DFT results

Q: What does r²SCAN give for YMgIn [P63/mmc]?
A: The interband contribution to ε_2 at 0.5 eV is 30, the interband contribution to ε_2 at 0.75 eV is 33, the interband contribution to ε_2 at 1 eV is 46, the interband contribution to ε_2 at 1.25 eV is 27, the interband contribution to ε_2 at 1.5 eV is 19 and the interband contribution to ε_2 at 2 eV is 13.